* Cs2RbIrO6 (space group Fm-3m): DFT (r2SCAN) avg. Bader vol. (Cs) 33.9 Å^3, avg. Bader vol. (Rb) 23.3 Å^3, avg. Bader vol. (Ir) 9.1 Å^3, avg. Bader vol. (O) 15.5 Å^3
* Al2Rb2As2O7 (space group P-3m1): r2SCAN shifted to the HSE06 gap E_onset (direct absorption, α = 1/μm) 5.70 eV, theoretical excess of the optical onset over the energy gap 0.04 eV, E_onset (direct absorption, α = 10/μm) 5.83 eV, direct absorption coefficient at 589 nm 0.00 per μm, η_max of an ideal 0.5 μm thick solar cell (direct transitions only) 0.0 %
* CrSiO2 (space group P2/c): r2SCAN+U shear modulus of elasticity 90.8 GPa, Young's modulus 227 GPa, ν 0.25, volumetric mass density 4.36 g cm⁻³, bulk modulus under hydrostatic loading 149 GPa, A^U 0.68
* BaHAsO4·H2O (space group Pbca): DFT (r2SCAN) electron mass parallel to the b-axis 0.50 m0, electron effective mass m_e* along the c direction 0.51 m0, m_e*[100] 0.51 m0
* Al5Mg (space group Amm2): DFT (r2SCAN) avg. Bader vol. (Mg) 6.1 Å^3, avg. Bader vol. (Al) 19.0 Å^3
* Au3AgMg5 (space group P63/mcm): DFT (r2SCAN) avg. Bader vol. (Mg) 6.2 Å^3, avg. Bader vol. (Ag) 22.8 Å^3, avg. Bader vol. (Au) 36.7 Å^3
* NbAu3SeS2Te (space group Cm): DFT-PBEsol hole effective mass (harmonic mean over directions) 0.398 m0, VRH shear modulus G 20.48 GPa, Young's modulus E in the Hill approximation 52.18 GPa, highest Gamma-point phonon wavenumber of the calculated cell 374.4 cm^-1, energy of mixing ΔE_mix (reference states: Au3NbSe3Te and Au3NbS3Te, both in space group R3m) -1.897 meV/atom, Poisson's ratio (Voigt–Reuss–Hill average) 0.274
* Ir3Mg13 (space group R-3c): DFT (r2SCAN) volumetric mass density 4.77 g cm⁻³, formation energy with respect to competing phases 20 meV/atom, E_coh 2.99 eV atom⁻¹, electronic DOS g(E_F) 0.52 per eV per atom
* Ti3Rh5 on top of InGaP2(001): DFT (r2SCAN) γ_int 0.59 J m-2
* InYTl2I6 (space group R3): r2SCAN+rVV10 ΔE_hull 60 meV/atom, E_coh 3.04 eV atom⁻¹, volumetric mass density 5.14 g cm⁻³, spin-orbit-corrected formation energy per atom -0.948 eV atom⁻¹
* Sn2Co (space group Cmce): DFT (r2SCAN) shear modulus of elasticity 59.0 GPa, Young's modulus 140 GPa, ν 0.19, volumetric mass density 8.71 g cm⁻³, bulk modulus under hydrostatic loading 74.0 GPa, A^U 0.15
* MgMn3SeSTe2 (space group Pm): HLE17 (remark: not the ground state) hole effective mass (harmonic mean over directions) 0.445 m0, largest local magnetic moment (spin contribution) 4.535 Bohr magnetons